DFT results

K1 O8 Rh1 S2 (C2/m)
functional: r2SCAN
oxygen 2p occupation number per atom: 4.9
centroid of the occupied O 2p PDOS (E$_{VBM}$ = 0): -4.28 eV

DyAl2PBr6 (Cm)
functional: r2SCAN+rVV10
remark: 4f levels left out
calculated E$_g$^dir: 1.75 eV

B2 thorium monoselenide
functional: r2SCAN
modulus of elasticity in shear: 53.9 GPa
E: 137 GPa
Poisson ratio: 0.27
volumetric mass density: 10.5 g cm⁻³
bulk modulus B: 100 GPa
universal elastic anisotropy (A$_U$): 0.60
measured: bulk modulus 149 GPa (8-coordinate, high-pressure phase); ThSe (NaCl type, Fm-3m): density 10.16 g/cm³ (X-ray density, X-ray diffraction)

Bi1 Ga1 Hf2 O16 Pb1 Ti3 (P-1)
functional: r2SCAN+rVV10
atomic volume: 11.0 Å3/atom

Pt3 Tc1 (I4/mmm)
functional: r2SCAN
Tc 4d PDOS at E$_F$ (states/eV/Tc atom): 0.91
Pt 5d PDOS at E$_F$ (states/eV/Pt atom): 0.40

amorphous As$_{32}$Ge$_{38}$S$_{30}$
functional: r2SCAN+rVV10
remark: a learned potential made the glass
harmonic c$_V$ at 500 K: 0.396 kJ/(kg K)
harmonic c$_V$ at 600 K: 0.399 kJ/(kg K)

Ga3 Rh1 Sc1 (Pm-3m)
functional: r2SCAN
scandium 3d occupation number per atom: 2.0
band center ε_3d − E$_F$ of occupied Sc states: -2.37 eV
rhodium 4d occupation number per atom: 8.3
band center ε_4d − E$_F$ of occupied Rh states: -3.07 eV
gallium 4s occupation number per atom: 1.1
band center ε_4s − E$_F$ of occupied Ga states: -7.04 eV

(NH4)4Rh(NO3)Cl6 (R32)
functional: r2SCAN+rVV10
ΔE$_{hull}$: 97 meV/atom
E$_{coh}$: 3.39 eV/atom
volumetric mass density: 2.26 g cm⁻³

Cu5 Ni1 Pt2 (I4/mmm), +1% biaxial strain in the (100) plane
functional: r2SCAN
atomic volume: 12.5 Å3/atom

C8H7ClO (P212121)
functional: r2SCAN+rVV10
E(VB) − E(VB−1): 0.00 eV

Ba4 Hf5 O15 Sr1 (R-3m)
functional: r2SCAN
ΔE$_{hull}$: 9 meV/atom
E$_{coh}$: 7.02 eV/atom
volumetric mass density: 8.13 g cm⁻³
formation energy per atom including spin-orbit coupling: -3.642 eV/atom

F6 H1 Pt1 (C2/m)
functional: r2SCAN+rVV10
electron effective mass m$_n$* (density of states): 36 mₑ
effective density of states for electrons at T = 300 K: 5.4e+21 cm^-3
separation between the lowest conduction band and the next one of the same spin: 1.90 eV
effective mass (holes): 7.8 mₑ
density-of-states mass m$_d$* for holes: 6.5 mₑ
effective density of states for holes at T = 300 K: 4.1e+20 cm^-3

VMn2Ga5 (I4/mmm)
functional: r2SCAN
ω$_p$: 3.92 eV
Fermi velocity v$_F$ (rms): 4.57 ×10⁵ m/s
figure of merit ρ$_{0λ}$: 16.6 ×10⁻¹⁶ Ω m²
ω$_p$,min: 3.08 eV
largest principal plasma frequency: 4.28 eV
resistivity scaling figure of merit ρλ for the best axis: 14.8 ×10⁻¹⁶ Ω m²

ordered Mg$_{0.5}$Cd$_{0.5}$O (Pmmn), (010) surface plane, 6.7 Å film
functional: r2SCAN+D3(BJ)
surface energy: 1.03 J m-2

KOH (Cmc21)
functional: r2SCAN shifted to the HSE06 gap
static refractive index n(0): 1.53
high-frequency dielectric constant: 2.35
refractive index at 589 nm: 1.55
long-wavelength refractive-index anisotropy: 0.024
589 nm birefringence: 0.023
Abbe's number: 56
measured: KOH (P21/m): refractive index 1.497 (at 589 nm, greatest principal value)

Bi1 O9 Sb3 (P2$_1$/m), substitutional Cl on the O site, site 2e at 0.11 0.25 0.99, in equilibrium with the phases into which the crystal would decompose
functional: r2SCAN with HSE06 band edges
remark: further charges may be stable
formation energy ΔE$_f$ with the Fermi level at the center of the bandgap: 1.42 eV

Cd2STe (I-42d)
functional: PET-OMat-S+D3(BJ) (machine-learned potential)
ΔH$_f$: -0.50 eV/atom

Ir1 Sc1 Ti1 (P-62m)
functional: vdW-DF3-opt1
near-Fermi-level density of states (DOS, window half-width ≈ 0.2 eV): 1.214 states/eV per atom

Ba1 Ge1 In1 (P6$_3$/mmc)
functional: r2SCAN
NN In–Ge separation: 2.74 Å
NN Ba–Ge separation: 3.46 Å
NN Ba–In separation: 3.50 Å

ZnGa2Te3S (P1)
functional: r2SCAN and r2SCAN+rVV10
remark: signs depend on the cell's orientation
r43 Pockels coefficient: 0.94 pm/V
r31 Pockels coefficient: 0.84 pm/V
r53 Pockels coefficient: 0.71 pm/V
r42 Pockels coefficient: 0.62 pm/V
r32 Pockels coefficient: 0.55 pm/V
r61 Pockels coefficient: -0.54 pm/V

Fe3 Sc2 Si1 (P6$_3$/mmc)
functional: r2SCAN
centroid of the phonon DOS: 224 1/cm
equivalent Debye temperature for the first phonon frequency moment: 430 K
width of the widest forbidden frequency range between phonon bands: 48 1/cm
vibrational zero-point energy: 41.7 meV/atom
gravimetric heat capacity at constant volume (298 K): 0.474 kJ/(kg K)

Ga1 Si23 (Pm-3n), at 600 K
functional: r2SCAN
cutoff frequency for 50% of the phonon heat transport in 100 nm grains: 117 1/cm
cutoff frequency for 90% of the phonon heat transport in 100 nm grains: 252 1/cm

tetragonal lead titanate (P4mm), substitutional N on the O site, site 2c at 0.5 0 0.35, in the growth that favours it most
functional: r2SCAN with HSE06 band edges
formation energy ΔE$_f$ with the Fermi level at the center of the bandgap: 2.34 eV

Nb4GaC2 (Cmcm), (130) surface, slab: large
functional: RPBE
RPBE-calculated adsorption energy E$_{ads}$ for OH: -1.60 eV

O7 Pu2 Rb2 (Imma)
functional: r2SCAN+U
absolute difference between majority- and minority-spin VBM energies: 1.02 eV
width of the fully spin-polarized energy window above the CBM: 0.73 eV

O4 Se1 Te1 (Pmmn)
functional: r2SCAN+rVV10
density-of-states mass m$_d$* for holes: 2.3 mₑ
effective density of states for holes at T = 300 K: 8.6e+19 cm^-3
E(VB) − E(VB−1): 0.00 eV

Cs1 Pu1 Se3 Sn1 (P2$_1$/m)
functional: r2SCAN+rVV10
cesium 5p occupation number per atom: 6.0
centroid of the occupied Cs 5p PDOS (E$_{VBM}$ = 0): -9.27 eV
plutonium 6d occupation number per atom: 2.0
plutonium 5f occupation number per atom: 5.3
centroid of the occupied Pu 5f PDOS (E$_{VBM}$ = 0): -0.82 eV
tin 5s occupation number per atom: 1.6

Nb1 Ta2 W4 (Cm), neutral W antisite on the Ta site (14-fold site), 28-atom cell, from the pure elements
functional: OFR2
remark: doubtful: it includes the strain energy of another functional's geometry
energy of formation: -0.13 eV

Cu9 Mg2 Y1 (P6$_3$/mmc)
functional: r2SCAN
ω$_p$: 4.66 eV
Fermi velocity v$_F$ (rms): 5.31 ×10⁵ m/s
figure of merit ρ$_{0λ}$: 13.3 ×10⁻¹⁶ Ω m²
ω$_p$,min: 3.63 eV
largest principal plasma frequency: 6.24 eV
resistivity scaling figure of merit ρλ for the best axis: 7.91 ×10⁻¹⁶ Ω m²

Ca2 Li1 N1 Te1 (P4/mmm), substitutional Pb on the Li site, 1 in 6
functional: HSE06
remark: doubtful: it includes the strain energy of another functional's geometry
energy of substitution: 2.61 eV

Al1 La3 Ni1 S7 (P6$_3$), (11-20) surface plane, top layer half a plane of S, then half a plane of Ni$_2$Al$_2$S$_2$, half a plane of S and La, from the bulk band edges
functional: r2SCAN
surface electron affinity (EA): 4.05 eV

As3 Pu1 Zn3 (R-3)
functional: r2SCAN
atomic volume: 21.8 Å3/atom